Computed values

Task: estimate the DFT (r2SCAN) result for 6H-ZnBa3Sb2O9.
Answer: mean linear thermal expansion (1000 K) 14.4 ppm/K